DFT results

crystal & symmetry & functional & result \\
\hline
Sr₂La₂MgTi₃O₁₂ & P1, No. 1 & r2SCAN meta-GGA & unit cell volume (20 atoms) 241.0 Å³ \\
K₂AuBr₂Cl₂ & Cmmm, No. 65 & optB88-vdW & unit cell volume 429.7 Å³; number of formula units Z 2 \\
Ni2O3 & R-3c & r2SCAN meta-GGA & unit cell volume (hexagonal axes, 30 atoms) 275.1 Å³; volume per atom 9.170 Å³ \\
rutile-type iridium dioxide & - & r2SCAN meta-GGA & unit cell volume 63.66 Å³; number of formula units Z 2 \\
LaCu₂Si & R-3m, No. 166 & GGA-PBEsol & unit cell volume (hexagonal axes, 12 atoms) 215.9 Å³ \\
V2O & P-3m1 & GGA-PBEsol & unit cell volume 30.73 Å³; number of formula units Z 1 \\
CsRbLi₃I₅ & Cm, No. 8 & GGA-PBEsol & unit cell volume 724.0 Å³; number of atoms in the cell 20 \\
PbHf2N3 & R-3m & r2SCAN+rVV10 & unit cell volume (hexagonal axes, 18 atoms) 267.3 Å³ \\
Ag2PbO2 & C2/c & GGA-PBE & unit cell volume 373.3 Å³; number of formula units Z 4 \\
La₂CdCu & P4/mmm, No. 123 & GGA-PBEsol & unit cell volume 102.9 Å³; number of atoms in the cell 4 \\
Ca2Rh2Fe2AsP3 & C2 & SevenNet-l3i5 (machine-learned potential) & unit cell volume 311.0 Å³; number of formula units Z 2; volume per atom 15.55 Å³ \\
KOsO₂F₂ & I4/mcm, No. 140 & r2SCAN+rVV10 & unit cell volume 347.8 Å³; number of formula units Z 4; volume per atom 14.49 Å³ \\
Ti₂TaNbNi₂Ga₁₀ & I4/mmm, No. 139 & GGA-PBEsol & unit cell volume (32 atoms) 479.2 Å³; volume per atom 14.98 Å³ \\
Ca₃As₂ (calcium arsenide) & P-4m2, No. 115 & r2SCAN+rVV10 & unit cell volume (Z = 1) 165.2 Å³ \\
YCuIn₄ & Cmcm, No. 63 & r2SCAN meta-GGA & unit cell volume (Z = 4) 540.2 Å³ \\
Cd₂SeTe & P-4m2, No. 115 & Stillinger-Weber (force field) & unit cell volume 122.9 Å³; number of formula units Z 1; volume per atom 30.73 Å³ \\
YLu₃Ni₄Sb₄ & P-43m, No. 215 & DFT-LDA & unit cell volume (12 atoms) 230.3 Å³ \\
SrAgSF & P4/nmm, No. 129 & GGA-PBEsol & unit cell volume (Z = 2) 145.6 Å³ \\
PbFeCO2 & P4/mmm & GGA-PBE & unit cell volume 60.26 Å³; number of formula units Z 1 \\
NaTlS₂ & P-6m2, No. 187 & SCAN & unit cell volume (4 atoms) 104.4 Å³ \\
Ca2Pd2P & C2/c & r2SCAN meta-GGA & unit cell volume (20 atoms) 396.4 Å³; volume per atom 19.82 Å³ \\
Co₂PdNiGe₄ & Pm, No. 6 & GGA-PBEsol & unit cell volume 108.8 Å³; number of formula units Z 1; volume per atom 13.59 Å³ \\
Al₅PAs₄ & R3m, No. 160 & GGA-PBE & unit cell volume (hexagonal axes) 689.4 Å³; number of formula units Z 3; volume per atom 22.98 Å³ \\
V₆GeSi & Pm-3, No. 200 & PET-OMat-S (machine-learned potential) & unit cell volume 106.2 Å³; number of formula units Z 1 \\